DFT results

At the Boltzmann equation in PET-MAD, on a structure that the potential relaxed and DFT didn't level, Li2BeSiS4 [Pc] (temperature: 300) shows a Tr(κL)/3 at 300 K (BTE, ML interatomic potential) of 11.84 W/(m K), a κph at 300 K along the most thermally conductive direction, from the BTE using a machine learning potential (MLP) of 12.37 W/(m K), a MLIP-BTE phonon thermal conductivity at 300 K, minimised over all directions of 11.51 W/(m K), a MLIP-based Boltzmann-transport lattice thermal conductivity anisotropy (highest/lowest direction) at 300 K of 1.07, a directionally averaged lattice thermal conductivity κL of the isotopically pure crystal at 300 K from the phonon BTE with an ML potential of 11.99 W/(m K) and a phonon ⟨Γ/ω⟩ at 300 K (MLIP, BTE) of 0.89 %.
At the r²SCAN+U level, Ca2VO4 [P21/c] shows an average Bader charge of Ca of 1.59 e, an average Bader charge of V of 2.04 e and an average Bader charge of O of -1.31 e.
According to r²SCAN+rVV10, La₂In₃NpTe₆ [C2/m, #12] has a maximum spin moment within an atomic sphere of 3.83 μ_B.
At the DFT (PBEsol) level, Sc₂IrAg [Fm3̄m, #225] (at the lattice parameters of Sc₂IrCu) shows a total EPC strength λ of 0.253 and an electron MFP at 300 K of 11.61 nm.
According to r²SCAN with HSE06 band edges, O vacancy in Li3BO3 [P21/c] (site 4e at 0.47 0.14 0.4) has a (1+/2+) level relative to the valence band maximum of 2.77 eV, a (1+/2+) level's depth below the conduction band minimum of 4.50 eV, a (0/1+) level relative to the valence band maximum of 3.42 eV, a donor ionization energy (0/1+) of 3.85 eV, an acceptor ionization energy (1-/0) of 6.62 eV and a (1-/0) level's depth below the conduction band minimum of 0.65 eV.
At the r²SCAN+rVV10 level, TlInP₂Se₆ [P1̄, #2] shows an average Bader charge of Tl of 0.60 e, an average Bader charge of In of 1.20 e, an average Bader charge of P of 0.42 e and an average Bader charge of Se of -0.44 e.
At the rVV10 level, Na2CdSTe [P3m1] shows a lowest ω_opt(Γ) (< 0 if imaginary) of 73.53 1/cm.
According to PET-OMAD-S (machine-learned potential), NaCu2LaSb2 [P-3m1] has a lowest ω_opt(Γ) (< 0 if imaginary) of 41.73 1/cm.
At the DFT (r2SCAN) level, Na₅LiCl₆ [C2/m, #12] shows an enthalpy of formation of -2.08 eV per atom.
At the r²SCAN+rVV10 with HSE06 band edges level, a Cl_S center in 1T-platinum disulfide shows a (0/1+) level relative to the valence band maximum of 0.77 eV and a donor ionization energy (0/1+) of 0.45 eV.
According to DFT (r2SCAN), MgPtNpO₆ [P3̄1c, #163] has a saturation magnetic polarisation Js of 0.11 T.
According to r²SCAN+rVV10, C10H11MnO3 [P21/m] has an energy above the convex hull of 246 meV per atom, a cohesive energy of 4.86 eV per atom and a calculated density of 1.65 g/cc.
According to DFT (r2SCAN), MgZn₂S₂Te [Imm2, #44] has a lowest ω_opt(Γ) (< 0 if imaginary) of 60.86 1/cm, an average κL at 300 K of 9.579 W/(m K) and a direction-averaged lattice contribution to the thermal conductivity at 300 K with every element isotopically pure of 9.960 W/(m K).
At the DFT (r2SCAN) level, RbK₂GdNb₂O₈ [P3̄m1, #164] shows an average QTAIM atomic volume of Rb of 26.9 Å³, an average QTAIM atomic volume of K of 19.5 Å³, an average QTAIM atomic volume of Gd of 14.6 Å³, an average QTAIM atomic volume of Nb of 11.7 Å³ and an average QTAIM atomic volume of O of 18.8 Å³.
At the r²SCAN+rVV10 with HSE06 band edges level, a Mn_Th center in thorium nitride bromide (ThNBr) [P4/nmm, #129] (remark: further charges may be stable) shows an E_ZPL (hole capture, initial charge -2) of 2.84 eV, a relaxation energy E_rel (hole capture, initial charge -2) of 0.80 eV, a mean energy of the phonons coupled to hole capture by a centre of charge -2 of 60 meV, a lower bound on the HR factor for hole capture at charge -2 of 13.3 and a luminescence band maximum for radiative capture of a hole by the defect with charge -2 of 2.04 eV.
According to DFT (r2SCAN), Sm₃Tb(PO₄)₄ [Cm, #8] has a dNN(P–O) of 1.54 Å, a dNN(Tb–O) of 2.34 Å and a dNN(Sm–O) of 2.36 Å.